Q: What does a learned potential, Reuss's bound at 300 K, on a structure that the potential relaxed and DFT didn't give for Ca2La2Sb3 (I213, #199)?
A: The Reuss bulk modulus at 300 K from a machine-learning interatomic potential is 49.5 GPa.

Q: What does r2SCAN+rVV10 give for rock-salt LuSe?
A: The density ρ is 9.70 g/cm³, the decomposition energy (negative if stable) is 31 meV per atom, the cohesive energy Ec is 5.44 eV/atom and the electronic DOS g(EF) is 0.45 per eV per atom.

Task: estimate the PBEsol+DMFT at 1200 K with a fixed double counting result for Fe7As (I4/mmm, #139) (double counting: fixed, kelvin: 1200).
Answer: spectral weight on magnetic ions normalised to the total at the poorer edge of the DMFT energy gap, assigned 0 if there is no gap or a broad band sets it 0.0 %

Task: estimate the HSE06 result for MoO3-II.
Answer: calculated band-gap energy 3.32 eV
As measured, MoO3 (Pnma) has an optical gap of 3.1 eV (commercial sample, approximate, optical absorption edge).